{"formula": "In₃AlNAs₃", "sg": "Cm, #8", "xc": "PBEsol", "cell volume [Å³]": 363.0, "number of atoms in the cell": 16}
{"formula": "NaAt·2H₂O", "sg": "P1̄, #2", "xc": "r2SCAN+rVV10", "cell volume [Å³]": 249.6, "number of formula units Z": 2}